Computed values

With r2SCAN with HSE06's shift, we obtain for melt-quenched amorphous Ge37As6Se57 (at.%) (remark: a learned potential made the glass) a refractive index at 1550 nm of 2.846. With r2SCAN+D3(BJ), we obtain for a neutral V_{Nb} center in NbWS3Te (space group Pm) (relative to the pure elements, supercell of 36 atoms) a formation energy of 6.14 eV. With DFT-r2SCAN, we obtain for V2W2Cr (space group C2/m) an absorption of a small sphere in water (400 to 700 nm) of 10 μm²/μm³ and an absorption of a small sphere in water (700 to 1350 nm) of 4.1 μm²/μm³. With DFT-HSE06, we obtain for CoMn(PO4)2 (space group P21/m) a computed least direct gap of 2.23 eV.